Calculated properties

BiAlSe in #62 was studied in HSE06, where its calculated bandgap equals 1.1 eV. A Ni(Sb) center in lapieite (NiCuSbS3) (at the defect's most favorable μ limit) was studied in r²SCAN with HSE06 band edges (remark: further charges may be stable), where its formation energy ΔEf with the Fermi level at the center of the bandgap equals 0.93 eV. ScBiLi4O6 in #5 was studied in r2SCAN, where its atomic volume equals 10 Å³/atom. Within r2SCAN, Ga2Mg3O4 in #11 is found to have a mass density of 4.62 g cm⁻³, an E_compound − E_competing phases of 62 meV/atom, a cohesive energy of 4.78 eV/atom and a N(EF) of 0.07 per eV per atom. C4H8Cl2CuN2O4 in #15 was studied in r²SCAN+rVV10 shifted to the HSE06 gap, where its direct absorption onset at α = 1 μm⁻¹ equals 3.34 eV, its calculated optical absorption onset relative to Eg equals 0.16 eV, its direct absorption onset at α = 10 μm⁻¹ equals 3.40 eV, its α_dir(589 nm) equals 0.00 per μm and its limiting efficiency of a 0.5-micrometre-thick solar cell based on the direct absorption spectrum equals 1.6 %. Within r2SCAN, ZnBa2TeO6 in #225 is found to have a hole effective mass in the heaviest direction of 2.21 m_e, an energy separation to the next band at the valence band maximum of 0.00 eV, a smallest separation ΔE_min to the next band for near-edge hole states of 0.00 eV and an abs(Ev↑ − Ev↓) of 0.00 eV. Within r2SCAN, La4CeTh3N8 in R-3m is found to have a number of 4f electrons per cerium atom in filled states of 1.0, an occupied Ce 4f band center relative to the Fermi level of -0.76 eV, a number of 6d electrons per thorium atom in filled states of 1.8, an occupied Th 6d band center relative to the Fermi level of -3.09 eV, a number of 5f electrons per thorium atom in filled states of 0.6 and an occupied Th 5f band center relative to the Fermi level of -2.55 eV. Within r²SCAN+rVV10, bismuth sulphide (Bi2S3) in #14 is found to have a net magnetization of 0.0 μB per atom. Pu3CaK4O12 in #229 was studied in r2SCAN, where its effective mass of electrons equals 3.20 m_e. FeOF in P21/c was studied in r2SCAN, where its mean-field estimate of the ordering temperature equals 1150 K, its Weiss temperature θW equals -1340 K, its spin-wave bandwidth equals 133 meV and its maximum spin-wave velocity equals 40 km s⁻¹. Within r2SCAN, Nb3MnO6 in #12 is found to have a hull distance of 28 meV/atom, a cohesive energy of 6.48 eV/atom and a mass density of 6.05 g cm⁻³. Within PBEsol, tribarium diarsenide (Ba3As2) in #164 is found to have a lowest ω_opt(Γ) (< 0 if imaginary) of 67.26 cm^-1.